DFT results

When CoCuGaRu (No. 99) is calculated with PBEsol, the unit cell volume (Z = 1) is 48.50 Å³.